Calculated properties

When Cd<sub>3</sub>SnTe<sub>4</sub> (P4/mmm) is calculated with DFT (PBE), the volume of the unit cell (8 atoms) is 236.9 Å³.

When rhombohedral NaNbO<sub>3</sub> (R3c) is calculated with DFT (r2SCAN), the volume of the conventional unit cell (hexagonal axes, Z = 6) is 359.1 Å³.

When KO (P-62m) is calculated with DFT (PBE), the unit cell volume is 227.1 Å³ and the number of atoms in the cell is 12.

We ran DFT (r2SCAN) on Ti<sub>2</sub>CrC<sub>3</sub> (Immm) and found that its volume of the unit cell is 115.9 Å³, its number of formula units Z is 2 and its volume per atom is 9.660 Å³.

When ZrTa<sub>2</sub>C<sub>3</sub> (Immm) is calculated with DFT (r2SCAN), the unit cell volume (12 atoms) is 139.9 Å³.

We ran SevenNet-0 (machine-learned potential) on Cd<sub>3</sub>SSe<sub>2</sub> (Imm2) and found that its volume of the unit cell (12 atoms) is 344.1 Å³.

We ran r2SCAN+rVV10 on As<sub>2</sub>S<sub>9</sub> (C222<sub>1</sub>) and found that its conventional cell volume (44 atoms) is 1172 Å³ and its volume per atom is 26.63 Å³.

We ran MACE-MPA-0 (machine-learned potential) on Na<sub>2</sub>LiBa<sub>3</sub>SbBi<sub>2</sub> (Amm2) and found that its cell volume V is 647.6 Å³ and its number of formula units Z is 2.

When C<sub>18</sub>H<sub>10</sub>Cl<sub>2</sub>O<sub>2</sub>S<sub>2</sub> (P-1) is calculated with r2SCAN+D4, the conventional cell volume is 376.9 Å³ and the number of atoms in the cell is 34.

We ran optB86b-vdW on α-PtO<sub>2</sub> (P6<sub>3</sub>mc) and found that its cell volume (6 atoms) is 71.94 Å³.

We ran PET-OMat-S (machine-learned potential) on Sr<sub>2</sub>ZnGe<sub>3</sub> (Cm) and found that its cell volume V is 296.6 Å³, its number of atoms in the cell is 12 and its volume per atom is 24.72 Å³.

When Sc<sub>2</sub>Ni<sub>3</sub>Zn<sub>4</sub> (Fmmm) is calculated with DFT (r2SCAN), the cell volume is 514.1 Å³ and the number of atoms in the cell is 36.

We ran DFT (LDA) on D022-MgAl3 (I4/mmm) and found that its conventional cell volume (Z = 2) is 136.0 Å³.

We ran r2SCAN+rVV10 on SrScPt (P4/nmm) and found that its unit-cell volume is 159.8 Å³ and its number of formula units Z is 2.

When La<sub>2</sub>PtNiZn<sub>4</sub> (Amm2) is calculated with hybrid DFT (HSE06), the conventional cell volume (16 atoms) is 315.5 Å³.

When zinc-blende AlN is calculated with PBE0, the unit cell volume is 83.12 Å³ and the number of atoms in the cell is 8.

We ran PET-OMat-S+D3(BJ) (machine-learned potential) on Ga<sub>5</sub>AlSb<sub>6</sub> (P31m) and found that its unit cell volume (12 atoms) is 346.8 Å³.

When YHBrCl (R3m) is calculated with r2SCAN+rVV10, the unit cell volume (hexagonal axes, 12 atoms) is 249.8 Å³.

When hcp Zn (P6<sub>3</sub>/mmc) is calculated with HSE06+D3, the volume of the unit cell is 28.46 Å³ and the number of atoms in the cell is 2.

We ran DFT (PBEsol) on Zn<sub>2</sub>Cd<sub>3</sub>S<sub>4</sub>Te (I-4m2) and found that its unit cell volume is 480.7 Å³, its number of formula units Z is 2 and its volume per atom is 24.04 Å³.

When MgIn2Se4 (I-4) is calculated with r2SCAN+rVV10, the unit cell volume (Z = 2) is 394.0 Å³ and the volume per atom is 28.14 Å³.

We ran hybrid DFT (HSE06) on BaWO<sub>3</sub> (Pm-3m) and found that its cell volume V (5 atoms) is 65.20 Å³ and its volume per atom is 13.04 Å³.

When Hf<sub>2</sub>ZrTi<sub>2</sub>N<sub>5</sub> (Imm2) is calculated with vdW-DF-cx, the unit-cell volume is 217.0 Å³ and the number of atoms in the cell is 20.

When HfZrCN (P3m1) is calculated with DFT (r2SCAN), the cell volume (Z = 1) is 49.20 Å³.